At the derived from HSE06, and from the study of self-trapping (r2SCAN, with the carrier's self-interaction removed), with any spin-orbit correction level, K4CaSi2Se2S4 (C2) shows a computed band gap, with any spin-orbit shift, less the depth of the self-trapped hole's level of 3.03 eV.